SrCaAs2 [P-62m], holes by r2SCAN with spin–orbit coupling (remark: The undoped crystal's own electrons and holes change the coefficient by 10 μV/K or more up to 10¹⁸ per cm³ at 300 K, up to 10¹⁹ at 600 K and up to 10²⁰ at 900 K, and the second set's often at heavier doping and lower temperature too. Those values, of which some even have their sign reversed, hang on the gap, and on giving electrons and holes the same relaxation time. r2SCAN usually makes a gap too narrow. HSE06 gives these bands a gap of 0.57 eV) -> S at carrier concentration 1e+18 cm⁻³ and T = 300 K 358 μV/K, S at carrier concentration 1e+19 cm⁻³ and T = 300 K 224 μV/K, S at carrier concentration 1e+20 cm⁻³ and T = 300 K 83 μV/K, S at carrier concentration 1e+21 cm⁻³ and T = 300 K 31 μV/K